| formula | space group | functional | result |
|---|---|---|---|
| Nb₂VPt | P4₂/mmc, tetragonal | DFT (r2SCAN) | electric field gradient (EFG) V_zz at niobium nuclei 9.20 ×10²¹ V/m²; quadrupole asymmetry parameter for niobium 0.26; absolute value of the nuclear quadrupole coupling constant of niobium 71.2 MHz; highest Nb NQR frequency 11.8 MHz; electric field gradient (EFG) V_zz at vanadium nuclei -0.45 ×10²¹ V/m²; quadrupole asymmetry parameter for vanadium 0.00 |
| Ti₂Ta₂Zn | Fmmm, orthorhombic | DFT (r2SCAN) | electric field gradient (EFG) V_zz at titanium nuclei -1.57 ×10²¹ V/m²; quadrupole asymmetry parameter for titanium 0.89; absolute value of the nuclear quadrupole coupling constant of titanium 9.35 MHz; highest Ti NQR frequency 1.84 MHz; electric field gradient (EFG) V_zz at tantalum nuclei -10.9 ×10²¹ V/m²; quadrupole asymmetry parameter for tantalum 0.14 |
| Ti₃VSe₆ | R-3, rhombohedral | DFT (r2SCAN) | electric field gradient (EFG) V_zz at vanadium nuclei -0.33 ×10²¹ V/m²; quadrupole asymmetry parameter for vanadium 0.00; absolute value of the nuclear quadrupole coupling constant of vanadium 0.410 MHz; highest V NQR frequency 0.088 MHz; electric field gradient (EFG) V_zz at selenium nuclei 3.21 ×10²¹ V/m²; quadrupole asymmetry parameter for selenium 0.51 |
| RbPbMn₂I₈ | P-3, trigonal | r²SCAN+U+rVV10 | electric field gradient (EFG) V_zz at rubidium nuclei 0.01 ×10²¹ V/m²; electric field gradient (EFG) V_zz at lead nuclei -1.59 ×10²¹ V/m²; quadrupole asymmetry parameter for lead 0.00; electric field gradient (EFG) V_zz at manganese nuclei -0.41 ×10²¹ V/m²; quadrupole asymmetry parameter for manganese 0.00; absolute value of the nuclear quadrupole coupling constant of manganese 3.30 MHz |
| La₅InSn₃ | P6₃/mcm, hexagonal | DFT (r2SCAN) | electric field gradient (EFG) V_zz at indium nuclei -3.91 ×10²¹ V/m²; quadrupole asymmetry parameter for indium 0.00; absolute value of the nuclear quadrupole coupling constant of indium 73.0 MHz; highest In NQR frequency 12.2 MHz; electric field gradient (EFG) V_zz at tin nuclei -7.38 ×10²¹ V/m²; quadrupole asymmetry parameter for tin 0.00 |
| C₈H₈O₄Zn | P-1, triclinic | r²SCAN+rVV10 | electric field gradient (EFG) V_zz at zinc nuclei -3.52 ×10²¹ V/m²; quadrupole asymmetry parameter for zinc 0.65; absolute value of the nuclear quadrupole coupling constant of zinc 10.4 MHz; highest Zn NQR frequency 2.92 MHz |
| Ca₈Au₂Al | C2/m, monoclinic | DFT (r2SCAN) | electric field gradient (EFG) V_zz at aluminum nuclei 0.49 ×10²¹ V/m²; quadrupole asymmetry parameter for aluminum 0.17; absolute value of the nuclear quadrupole coupling constant of aluminum 1.75 MHz; highest Al NQR frequency 0.522 MHz |
| CoCrTe₆ | R-3, rhombohedral | DFT (r2SCAN) | electric field gradient (EFG) V_zz at cobalt nuclei 0.71 ×10²¹ V/m²; quadrupole asymmetry parameter for cobalt 0.17; absolute value of the nuclear quadrupole coupling constant of cobalt 7.16 MHz; highest Co NQR frequency 1.53 MHz; electric field gradient (EFG) V_zz at chromium nuclei 0.35 ×10²¹ V/m²; quadrupole asymmetry parameter for chromium 0.65 |
| RhPd2Zn5 | I4/mmm | DFT (r2SCAN) | electric field gradient (EFG) V_zz at rhodium nuclei -2.81 ×10²¹ V/m²; quadrupole asymmetry parameter for rhodium 0.00; electric field gradient (EFG) V_zz at palladium nuclei 7.71 ×10²¹ V/m²; quadrupole asymmetry parameter for palladium 0.00; absolute value of the nuclear quadrupole coupling constant of palladium 123 MHz; highest Pd NQR frequency 36.9 MHz |
| Cs₂Pb(SeO₃)₂ | R-3m, rhombohedral | DFT (r2SCAN) | electric field gradient (EFG) V_zz at cesium nuclei 1.74 ×10²¹ V/m²; quadrupole asymmetry parameter for cesium 0.00; absolute value of the nuclear quadrupole coupling constant of cesium 0.144 MHz; highest Cs NQR frequency 0.031 MHz; electric field gradient (EFG) V_zz at lead nuclei 0.33 ×10²¹ V/m²; quadrupole asymmetry parameter for lead 0.00 |
| ZrCoNiSi2 | I-4m2 | DFT (r2SCAN) | electric field gradient (EFG) V_zz at zirconium nuclei -0.65 ×10²¹ V/m²; quadrupole asymmetry parameter for zirconium 0.00; absolute value of the nuclear quadrupole coupling constant of zirconium 2.77 MHz; highest Zr NQR frequency 0.832 MHz; electric field gradient (EFG) V_zz at cobalt nuclei -0.57 ×10²¹ V/m²; quadrupole asymmetry parameter for cobalt 0.08 |
| ZnMn₃O₇ | R-3, rhombohedral | r²SCAN+U | electric field gradient (EFG) V_zz at zinc nuclei -1.90 ×10²¹ V/m²; quadrupole asymmetry parameter for zinc 0.00; absolute value of the nuclear quadrupole coupling constant of zinc 5.62 MHz; highest Zn NQR frequency 1.69 MHz; electric field gradient (EFG) V_zz at manganese nuclei -1.64 ×10²¹ V/m²; quadrupole asymmetry parameter for manganese 0.94 |
| CaTaRu₂ | P4/mmm, tetragonal | DFT (r2SCAN) | electric field gradient (EFG) V_zz at calcium nuclei -1.57 ×10²¹ V/m²; quadrupole asymmetry parameter for calcium 0.00; absolute value of the nuclear quadrupole coupling constant of calcium 1.55 MHz; highest Ca NQR frequency 0.332 MHz; electric field gradient (EFG) V_zz at tantalum nuclei 5.66 ×10²¹ V/m²; quadrupole asymmetry parameter for tantalum 0.00 |
| CaZnGa₂Al | I-4m2, tetragonal | DFT (r2SCAN) | electric field gradient (EFG) V_zz at calcium nuclei 0.95 ×10²¹ V/m²; quadrupole asymmetry parameter for calcium 0.00; absolute value of the nuclear quadrupole coupling constant of calcium 0.935 MHz; highest Ca NQR frequency 0.200 MHz; electric field gradient (EFG) V_zz at zinc nuclei -2.61 ×10²¹ V/m²; quadrupole asymmetry parameter for zinc 0.00 |
| MnCoZn | I4mm, tetragonal | DFT (r2SCAN) | electric field gradient (EFG) V_zz at manganese nuclei 1.15 ×10²¹ V/m²; quadrupole asymmetry parameter for manganese 0.00; absolute value of the nuclear quadrupole coupling constant of manganese 9.22 MHz; highest Mn NQR frequency 2.76 MHz; electric field gradient (EFG) V_zz at cobalt nuclei 1.25 ×10²¹ V/m²; quadrupole asymmetry parameter for cobalt 0.00 |
| Ba₂PdAu₃Sb₄ | P-4m2, tetragonal | r²SCAN+rVV10 | electric field gradient (EFG) V_zz at barium nuclei -1.40 ×10²¹ V/m²; quadrupole asymmetry parameter for barium 1; absolute value of the nuclear quadrupole coupling constant of barium 7.97 MHz; highest Ba NQR frequency 4.60 MHz; electric field gradient (EFG) V_zz at palladium nuclei -0.54 ×10²¹ V/m²; quadrupole asymmetry parameter for palladium 0.00 |
| Ba₆Pt₂AsI₃ | C2/m, monoclinic | r²SCAN+rVV10 | electric field gradient (EFG) V_zz at arsenic nuclei 1.75 ×10²¹ V/m²; quadrupole asymmetry parameter for arsenic 0.05; absolute value of the nuclear quadrupole coupling constant of arsenic 13.2 MHz; highest As NQR frequency 6.59 MHz |
| Li₄MgPt₂In | P-4m2, tetragonal | DFT (r2SCAN) | electric field gradient (EFG) V_zz at magnesium nuclei 0.30 ×10²¹ V/m²; quadrupole asymmetry parameter for magnesium 0.00; absolute value of the nuclear quadrupole coupling constant of magnesium 1.42 MHz; highest Mg NQR frequency 0.426 MHz |
| Zr₆VGa₂ | P-62m, hexagonal | DFT (r2SCAN) | electric field gradient (EFG) V_zz at vanadium nuclei -1.27 ×10²¹ V/m²; quadrupole asymmetry parameter for vanadium 0.00; absolute value of the nuclear quadrupole coupling constant of vanadium 1.60 MHz; highest V NQR frequency 0.343 MHz; electric field gradient (EFG) V_zz at gallium nuclei 2.06 ×10²¹ V/m²; quadrupole asymmetry parameter for gallium 0.00 |
| MgAl₂(PO₄)₃ | Cc, monoclinic | DFT (r2SCAN) | electric field gradient (EFG) V_zz at magnesium nuclei 1.46 ×10²¹ V/m²; quadrupole asymmetry parameter for magnesium 0.74; absolute value of the nuclear quadrupole coupling constant of magnesium 7.00 MHz; highest Mg NQR frequency 1.93 MHz |
| Ba6PtRu2O12Cl2 | P-3m1 | DFT (r2SCAN) | electric field gradient (EFG) V_zz at ruthenium nuclei 0.105 ×10²¹ V/m²; quadrupole asymmetry parameter for ruthenium 0.99; absolute value of the nuclear quadrupole coupling constant of ruthenium 1.17 MHz; highest Ru NQR frequency 0.311 MHz; electric field gradient (EFG) V_zz at chlorine nuclei -0.40 ×10²¹ V/m²; quadrupole asymmetry parameter for chlorine 0.03 |
| C₁₄H₁₄S₂ | P2₁/c, monoclinic | r²SCAN+rVV10 | electric field gradient (EFG) V_zz at sulfur nuclei -23.0 ×10²¹ V/m²; quadrupole asymmetry parameter for sulfur 0.77; absolute value of the nuclear quadrupole coupling constant of sulfur 38.6 MHz; highest S NQR frequency 21.1 MHz |
| BaPtAsO₆ | P312, trigonal | DFT (r2SCAN) | electric field gradient (EFG) V_zz at barium nuclei -18.0 ×10²¹ V/m²; quadrupole asymmetry parameter for barium 0.10; absolute value of the nuclear quadrupole coupling constant of barium 103 MHz; highest Ba NQR frequency 51.4 MHz; electric field gradient (EFG) V_zz at arsenic nuclei 4.93 ×10²¹ V/m²; quadrupole asymmetry parameter for arsenic 0.26 |
| NaTi₂I₆ | C2, monoclinic | r²SCAN+U+rVV10 | electric field gradient (EFG) V_zz at sodium nuclei -0.173 ×10²¹ V/m²; quadrupole asymmetry parameter for sodium 0.04; absolute value of the nuclear quadrupole coupling constant of sodium 0.436 MHz; highest Na NQR frequency 0.218 MHz |